First-principles data

According to MACE-MPA-0 (machine-learned potential), HfGe2Si3N8 (Pm) has a unit cell volume (Z = 1) of 170.3 Å³.
At the MS-B86bl level, HfFeGa5 (P4/mmm) shows a unit cell volume (7 atoms) of 110.1 Å³.